r2SCAN and r2SCAN+rVV10 gives HoAgTe2 [P-421m] (remark: signs depend on the cell's orientation) a r41 (electronic contribution) of 0.13 pm/V and a r63 (electronic contribution) of 0.12 pm/V.
r2SCAN gives Ag2BeGeS4 [I-4] (remark: signs depend on the cell's orientation) a r41 (electronic contribution) of -2.06 pm/V, a r63 (electronic contribution) of -1.94 pm/V, a r13 (electronic contribution) of -1.75 pm/V and a r51 (electronic contribution) of -1.85 pm/V.
r2SCAN gives K5Pr4Si4O16F [I-4] (remark: signs depend on the cell's orientation) a r51 (electronic contribution) of 0.07 pm/V, a r13 (electronic contribution) of 0.08 pm/V, a r41 (electronic contribution) of -0.02 pm/V and a r63 (electronic contribution) of -0.02 pm/V.
r2SCAN predicts that ZnSiN2 [I-42d] (remark: signs depend on the cell's orientation) has a r41 (electronic contribution) of -0.53 pm/V.
r2SCAN gives MgZnSeS [P3m1] (remark: signs depend on the cell's orientation) a r22 (electronic contribution) of 1.16 pm/V, a r33 (electronic contribution) of 0.86 pm/V, a r13 (electronic contribution) of -0.43 pm/V and a r51 (electronic contribution) of -0.45 pm/V.
r2SCAN gives alpha-zinc borate phosphate (remark: signs depend on the cell's orientation) a r62 (electronic contribution) of -0.08 pm/V, a r31 (electronic contribution) of -0.26 pm/V, a r53 (electronic contribution) of -0.26 pm/V, a r23 (electronic contribution) of -0.08 pm/V, a r11 (electronic contribution) of 0.32 pm/V and a r33 (electronic contribution) of 0.09 pm/V.
r2SCAN and r2SCAN+rVV10 predicts that BaAg2SiSe3S [P1] (remark: signs depend on the cell's orientation) has a r43 (electronic contribution) of 0.63 pm/V, a r11 (electronic contribution) of -1.11 pm/V, a r22 (electronic contribution) of -0.72 pm/V, a r32 (electronic contribution) of 0.57 pm/V, a r53 (electronic contribution) of 0.30 pm/V and a r21 (electronic contribution) of 0.35 pm/V.
r2SCAN gives YAgSe2 [P-421m] (remark: signs depend on the cell's orientation) a r41 (electronic contribution) of 0.23 pm/V and a r63 (electronic contribution) of 0.21 pm/V.
r2SCAN gives BaMg3GeN4 [Cm] (remark: signs depend on the cell's orientation) a r31 (electronic contribution) of -1.00 pm/V, a r62 (electronic contribution) of 1.22 pm/V, a r53 (electronic contribution) of -0.98 pm/V, a r51 (electronic contribution) of 1.33 pm/V, a r21 (electronic contribution) of 1.19 pm/V and a r13 (electronic contribution) of 1.33 pm/V.
r2SCAN predicts that Bi10Mo3O24 [C2] (remark: signs depend on the cell's orientation) has a r22 (electronic contribution) of 0.00 pm/V, a r43 (electronic contribution) of -0.30 pm/V, a r12 (electronic contribution) of 0.01 pm/V, a r63 (electronic contribution) of 0.07 pm/V, a r61 (electronic contribution) of 0.01 pm/V and a r52 (electronic contribution) of 0.07 pm/V.
r2SCAN gives Sr2TaN3 [Cmc21] (remark: signs depend on the cell's orientation) a r33 (electronic contribution) of 1.85 pm/V, a r23 (electronic contribution) of -0.88 pm/V, a r42 (electronic contribution) of -0.86 pm/V, a r13 (electronic contribution) of -0.34 pm/V and a r51 (electronic contribution) of -0.34 pm/V.
r2SCAN predicts that Zn2InTaN4 [Pmn21] (remark: signs depend on the cell's orientation) has a r33 (electronic contribution) of -1.39 pm/V, a r51 (electronic contribution) of 0.97 pm/V, a r13 (electronic contribution) of 1.00 pm/V, a r23 (electronic contribution) of 0.92 pm/V and a r42 (electronic contribution) of 0.85 pm/V.
r2SCAN gives sulvanite Cu3NbSe4 [P-43m] (remark: signs depend on the cell's orientation) a r41 (electronic contribution) of 0.92 pm/V.
r2SCAN and r2SCAN+rVV10 predicts that wurtzite cadmium selenide [P63mc] (remark: signs depend on the cell's orientation) has a r33 (electronic contribution) of -3.05 pm/V, a r13 (electronic contribution) of 1.43 pm/V and a r51 (electronic contribution) of 1.41 pm/V.
r2SCAN gives MgCdO2 [Cm] (remark: signs depend on the cell's orientation) a r42 (electronic contribution) of 2.79 pm/V, a r23 (electronic contribution) of 2.77 pm/V, a r11 (electronic contribution) of -2.29 pm/V, a r31 (electronic contribution) of 1.06 pm/V, a r53 (electronic contribution) of 1.07 pm/V and a r21 (electronic contribution) of 0.78 pm/V.
r2SCAN and r2SCAN+rVV10 gives Rb2Se2 [P-62m] (remark: signs depend on the cell's orientation) a r11 (electronic contribution) of -0.16 pm/V.
r2SCAN and r2SCAN+rVV10 predicts that BaAg2SiSe4 [I-42m] (remark: signs depend on the cell's orientation) has a r41 (electronic contribution) of 0.97 pm/V and a r63 (electronic contribution) of 0.80 pm/V.
r2SCAN gives GaPO2S2 [C2] (remark: signs depend on the cell's orientation) a r61 (electronic contribution) of -1.20 pm/V, a r32 (electronic contribution) of 1.30 pm/V, a r41 (electronic contribution) of 0.91 pm/V, a r43 (electronic contribution) of 1.36 pm/V, a r12 (electronic contribution) of -1.16 pm/V and a r22 (electronic contribution) of -0.28 pm/V.
r2SCAN predicts that K2HAsO4·6H2O [Cc] (remark: signs depend on the cell's orientation) has a r51 (electronic contribution) of 0.29 pm/V, a r31 (electronic contribution) of 0.31 pm/V, a r33 (electronic contribution) of 0.05 pm/V, a r13 (electronic contribution) of 0.29 pm/V, a r23 (electronic contribution) of 0.24 pm/V and a r53 (electronic contribution) of 0.31 pm/V.
r2SCAN gives AgAuAl2O4 [P-6m2] (remark: signs depend on the cell's orientation) a r22 (electronic contribution) of -0.17 pm/V.
r2SCAN gives Na6PbO5 [I4mm] (remark: signs depend on the cell's orientation) a r33 (electronic contribution) of -1.68 pm/V, a r13 (electronic contribution) of -0.55 pm/V and a r51 (electronic contribution) of -0.57 pm/V.
r2SCAN and r2SCAN+rVV10 gives Al5Sb3Te3 [Pmm2] (remark: signs depend on the cell's orientation) a r13 (electronic contribution) of -2.73 pm/V, a r51 (electronic contribution) of -2.74 pm/V, a r42 (electronic contribution) of 2.52 pm/V, a r23 (electronic contribution) of 2.51 pm/V and a r33 (electronic contribution) of -0.73 pm/V.
r2SCAN gives BaCa2In6O12 [P-6] (remark: signs depend on the cell's orientation) a r22 (electronic contribution) of 0.16 pm/V and a r11 (electronic contribution) of -0.04 pm/V.
r2SCAN predicts that Ag2GeSeS2 [Cmc21] (remark: signs depend on the cell's orientation) has a r33 (electronic contribution) of -3.33 pm/V, a r51 (electronic contribution) of 2.45 pm/V, a r13 (electronic contribution) of 2.96 pm/V, a r23 (electronic contribution) of 2.25 pm/V and a r42 (electronic contribution) of 2.01 pm/V.